Formula & Space group & Functional & Result \\
\hline
Hf2 S4 Se1 Te1 Zr1 & Cm, no. 8 & DFT-LDA & unit cell volume 416.7 Å³; number of formula units Z 2 \\
Bi2SSe2 & Pnma & r2SCAN meta-GGA & unit cell volume (20 atoms) 561.0 Å³ \\